Calculated properties

* Li2Fe3ScTe6 (space group P-31m), double counting: fixed, bands: pbesol, kelvin: 600: PBEsol+DMFT at 600 K with a fixed double counting, paramagnetic band gap of the paramagnetic state from DMFT 0.0 eV, largest screened local moment along one axis from paramagnetic DMFT 2.93 Bohr magnetons, maximum root-mean-square z component of the instantaneous local moment in DMFT 3.05 Bohr magnetons
* Hf2ZrNi4Si4 (space group Immm): r²SCAN+DMFT at 600 K with a fixed double counting, paramagnetic band gap of the paramagnetic state from DMFT 0.0 eV, m*/m_band (DMFT) 1.13, γ_DMFT per f.u. 4.1 mJ/(mol K²), maximum root-mean-square z component of the instantaneous local moment in DMFT 0.98 Bohr magnetons, largest screened local moment along one axis from paramagnetic DMFT 0.05 Bohr magnetons
* MnPd2 (space group Pnma): PBEsol+DMFT at 600 K with a fixed double counting, paramagnetic band gap of the paramagnetic state from DMFT 0.0 eV, maximum root-mean-square z component of the instantaneous local moment in DMFT 4.17 Bohr magnetons, DMFT local moment m_loc on long timescales 4.09 Bohr magnetons
* Sc4Co3Ru (space group P4/mmm), double counting: fixed, kelvin: 600: r²SCAN+DMFT at 600 K with a fixed double counting, paramagnetic band gap of the paramagnetic state from DMFT 0.0 eV, m*/m_band (DMFT) 1.25, largest screened local moment along one axis from paramagnetic DMFT 0.14 Bohr magnetons, maximum root-mean-square z component of the instantaneous local moment in DMFT 1.38 Bohr magnetons
* Ti4Mn2InAl (space group P-4m2), double counting: fixed, bands: pbesol, kelvin: 600: PBEsol+DMFT at 600 K with a fixed double counting, paramagnetic band gap of the paramagnetic state from DMFT 0.0 eV, DMFT local moment m_loc on long timescales 1.54 Bohr magnetons, DMFT local moment μ_loc (instantaneous) 2.65 Bohr magnetons
* TaMn2AlC2 (space group P63/mmc), double counting: fixed, bands: r2scan, kelvin: 600: r²SCAN+DMFT at 600 K with a fixed double counting, paramagnetic band gap of the paramagnetic state from DMFT 0.0 eV, largest screened local moment along one axis from paramagnetic DMFT 0.95 Bohr magnetons, maximum root-mean-square z component of the instantaneous local moment in DMFT 2.12 Bohr magnetons
* LiLa3Rh8 (space group R3m): PBEsol+DMFT at 600 K with a fixed double counting, paramagnetic band gap of the paramagnetic state from DMFT 0.0 eV, m*/m_band (DMFT) 1.19, γ_DMFT per f.u. 26.1 mJ/(mol K²), maximum root-mean-square z component of the instantaneous local moment in DMFT 1.25 Bohr magnetons, largest screened local moment along one axis from paramagnetic DMFT 0.11 Bohr magnetons
* V2FeAl (space group F-43m), double counting: fixed, bands: r2scan, kelvin: 600: r²SCAN+DMFT at 600 K with a fixed double counting, paramagnetic band gap of the paramagnetic state from DMFT 0.0 eV, largest screened local moment along one axis from paramagnetic DMFT 1.64 Bohr magnetons, maximum root-mean-square z component of the instantaneous local moment in DMFT 2.36 Bohr magnetons
* Hf2NbAl (space group Fm-3m), double counting: fixed, bands: pbesol, kelvin: 600: PBEsol+DMFT at 600 K with a fixed double counting, paramagnetic band gap of the paramagnetic state from DMFT 0.0 eV, m*/m_band (DMFT) 1.08, γ_DMFT per f.u. 9.7 mJ/(mol K²), largest screened local moment along one axis from paramagnetic DMFT 0.23 Bohr magnetons, maximum root-mean-square z component of the instantaneous local moment in DMFT 1.67 Bohr magnetons
* TmFe4B (space group P6/mmm): r²SCAN+DMFT at 600 K with a fixed double counting, paramagnetic (remark: 4f levels left out; 4f moments left out) band gap of the paramagnetic state from DMFT 0.0 eV, maximum root-mean-square z component of the instantaneous local moment in DMFT 2.21 Bohr magnetons, largest screened local moment along one axis from paramagnetic DMFT 1.49 Bohr magnetons
* Sc2IrO6 (space group P42/mnm), double counting: following, bands: r2scan, kelvin: 600: r²SCAN+DMFT at 600 K with no U on the anions, paramagnetic band gap of the paramagnetic state from DMFT 0.0 eV, m*/m_band (DMFT) 1.34, γ_DMFT per f.u. 18.7 mJ/(mol K²), largest screened local moment along one axis from paramagnetic DMFT 0.50 Bohr magnetons, maximum root-mean-square z component of the instantaneous local moment in DMFT 1.567 Bohr magnetons
* Ti3SnO (space group Cmcm), j: 0.0, double counting: fixed, bands: r2scan, kelvin: 600: r²SCAN+DMFT at 600 K with J = 0 eV and a fixed double counting, paramagnetic band gap of the paramagnetic state from DMFT 0.0 eV, m*/m_band (DMFT) 1.20, γ_DMFT per f.u. 9.2 mJ/(mol K²), largest screened local moment along one axis from paramagnetic DMFT 0.11 Bohr magnetons, maximum root-mean-square z component of the instantaneous local moment in DMFT 1.465 Bohr magnetons
* Ni5Pt2 (space group C2/m): r²SCAN+DMFT at 600 K with a fixed double counting, paramagnetic band gap of the paramagnetic state from DMFT 0.0 eV
* Ti5Fe4Ru (space group P4/m), double counting: fixed, bands: r2scan, kelvin: 600: r²SCAN+DMFT at 600 K with a fixed double counting, paramagnetic band gap of the paramagnetic state from DMFT 0.0 eV, m*/m_band (DMFT) 1.15, γ_DMFT per f.u. 5.5 mJ/(mol K²), largest screened local moment along one axis from paramagnetic DMFT 0.05 Bohr magnetons, maximum root-mean-square z component of the instantaneous local moment in DMFT 1.58 Bohr magnetons
* YFeB (space group P4/nmm), double counting: fixed, bands: pbesol, kelvin: 600: PBEsol+DMFT at 600 K with a fixed double counting, paramagnetic band gap of the paramagnetic state from DMFT 0.0 eV, m*/m_band (DMFT) 1.71, γ_DMFT per f.u. 17.8 mJ/(mol K²), largest screened local moment along one axis from paramagnetic DMFT 0.76 Bohr magnetons, maximum root-mean-square z component of the instantaneous local moment in DMFT 1.89 Bohr magnetons
* Ta3SiC (space group Pnma), double counting: fixed, bands: r2scan, kelvin: 600: r²SCAN+DMFT at 600 K with a fixed double counting, paramagnetic band gap of the paramagnetic state from DMFT 0.0 eV, m*/m_band (DMFT) 1.05, γ_DMFT per f.u. 3.7 mJ/(mol K²), largest screened local moment along one axis from paramagnetic DMFT 0.05 Bohr magnetons, maximum root-mean-square z component of the instantaneous local moment in DMFT 1.66 Bohr magnetons
* Li3La2V4O12 (space group P42/mmc), double counting: following, bands: pbesol, kelvin: 600: PBEsol+DMFT at 600 K, paramagnetic band gap of the paramagnetic state from DMFT 0.0 eV, m*/m_band (DMFT) 1.93, γ_DMFT per f.u. 50.3 mJ/(mol K²), largest screened local moment along one axis from paramagnetic DMFT 0.64 Bohr magnetons, maximum root-mean-square z component of the instantaneous local moment in DMFT 1.65 Bohr magnetons
* HfCrP (space group Pnma), double counting: fixed, bands: r2scan, kelvin: 600: r²SCAN+DMFT at 600 K with a fixed double counting, paramagnetic band gap of the paramagnetic state from DMFT 0.0 eV, largest screened local moment along one axis from paramagnetic DMFT 0.90 Bohr magnetons, maximum root-mean-square z component of the instantaneous local moment in DMFT 2.14 Bohr magnetons
* Ca2TaCrC2N2 (space group P63/mmc), double counting: fixed, bands: r2scan, kelvin: 600: r²SCAN+DMFT at 600 K with a fixed double counting, paramagnetic band gap of the paramagnetic state from DMFT 0.0 eV, m*/m_band (DMFT) 1.47, γ_DMFT per f.u. 11.3 mJ/(mol K²), largest screened local moment along one axis from paramagnetic DMFT 0.52 Bohr magnetons, maximum root-mean-square z component of the instantaneous local moment in DMFT 1.92 Bohr magnetons
* Zr4Mn (space group I4/m), double counting: fixed, bands: r2scan, kelvin: 600: r²SCAN+DMFT at 600 K with a fixed double counting, paramagnetic band gap of the paramagnetic state from DMFT 0.0 eV, m*/m_band (DMFT) 1.12, γ_DMFT per f.u. 18.2 mJ/(mol K²), largest screened local moment along one axis from paramagnetic DMFT 0.43 Bohr magnetons, maximum root-mean-square z component of the instantaneous local moment in DMFT 1.90 Bohr magnetons
* Fe9Co7 (space group Pm-3m), double counting: fixed, kelvin: 600: r²SCAN+DMFT at 600 K with a fixed double counting, paramagnetic band gap of the paramagnetic state from DMFT 0.0 eV, largest screened local moment along one axis from paramagnetic DMFT 2.31 Bohr magnetons, maximum root-mean-square z component of the instantaneous local moment in DMFT 2.61 Bohr magnetons
* In3WO6 (space group R-3), double counting: following, kelvin: 600: r²SCAN+DMFT at 600 K, paramagnetic band gap of the paramagnetic state from DMFT 0.0 eV, maximum root-mean-square z component of the instantaneous local moment in DMFT 2.74 Bohr magnetons
* MgNbO3 (space group R3c), double counting: following, bands: pbesol, kelvin: 600: PBEsol+DMFT at 600 K, paramagnetic band gap of the paramagnetic state from DMFT 0.0 eV, m*/m_band (DMFT) 1.72, γ_DMFT per f.u. 25.9 mJ/(mol K²), largest screened local moment along one axis from paramagnetic DMFT 0.57 Bohr magnetons, maximum root-mean-square z component of the instantaneous local moment in DMFT 1.51 Bohr magnetons
* Sr2CoO4 (space group I4/mmm), double counting: following, bands: pbesol, kelvin: 600: PBEsol+DMFT at 600 K with no U on the anions, paramagnetic band gap of the paramagnetic state from DMFT 0.0 eV, m*/m_band (DMFT) 2.26, γ_DMFT per f.u. 78.3 mJ/(mol K²), largest screened local moment along one axis from paramagnetic DMFT 1.20 Bohr magnetons, maximum root-mean-square z component of the instantaneous local moment in DMFT 1.796 Bohr magnetons